Computed values

Q: What does r²SCAN+rVV10 give for Cs5LiAs2 (space group P63/mmc, No. 194)?
A: The effective mass of conduction electrons within the a–b plane is 0.28 m_e and the electron m* (∥ c) is 0.25 m_e.

Q: What does r2SCAN meta-GGA give for Cs2GeP4O13 (space group P-1, No. 2)?
A: The me* at 13° from a is 0.63 m_e, the effective electron mass at 20° to the b* axis is 0.82 m_e and the effective electron mass at 13° to the ab-plane normal is 1.2 m_e.

Q: What does r²SCAN+U give for Zn2Mn9O13 (space group P-1, No. 2)?
A: The effective mass of electrons in the [1−10] direction is 0.97 m_e and the electron effective mass me* at 29° to [110] is 44 m_e.

Task: estimate the r2SCAN meta-GGA result for Ruddlesden–Popper Ba3Zr2O7.
Answer: effective mass of conduction electrons within the a–b plane 0.38 m_e

Task: estimate the r²SCAN+rVV10 result for Tl2BaNbCl8 (space group P2/m, No. 10).
Answer: effective mass of electrons in the [101] direction 0.97 m_e, electron effective mass me* at 17° to [10−1] 9.9 m_e and electron effective mass me* along the b direction 11 m_e

Q: What does r²SCAN+rVV10 give for K2SrCdBiSb (space group Pmc21, No. 26)?
A: The a-axis electron effective mass is 0.064 m_e, the electron m* (∥ c) is 0.093 m_e and the electron effective mass me* along the b direction is 0.13 m_e.

Task: estimate the r²SCAN+U result for Mg3Ni5O8 (space group R-3m, No. 166).
Answer: effective mass of conduction electrons within the a–b plane 1.7 m_e and electron m* (∥ c) 1.5 m_e

Q: What does r²SCAN+rVV10 give for ZnIn2SeS3 (space group P1, No. 1)?
A: The electron effective mass me* at 9° to [11−1] is 0.19 m_e, the electron effective mass me* at 4° to [1−10] is 0.20 m_e and the effective electron mass at 18° to the ab-plane normal is 0.23 m_e.

Task: estimate the r²SCAN+rVV10 result for Na3Sc3UTe8 (space group R-3m, No. 166).
Answer: effective mass of conduction electrons within the a–b plane 4.1 m_e and electron m* (∥ c) 2.5 m_e

Task: estimate the r²SCAN+rVV10 result for Cs2Cd2SeS2 (space group C2/m, No. 12).
Answer: me* at 10° from a 0.23 m_e, electron effective mass me* along the b direction 0.28 m_e and effective electron mass at 10° to the ab-plane normal 0.41 m_e

Task: estimate the r²SCAN+U result for Sr4FeSbO8 (space group Cmmm, No. 65).
Answer: a-axis electron effective mass 19 m_e and electron m* (∥ c) 20 m_e

Q: What does r²SCAN+U give for RaMnO3 (space group P63/mmc, No. 194)?
A: The effective mass of conduction electrons within the a–b plane is 2.5 m_e and the electron m* (∥ c) is 1.2 m_e.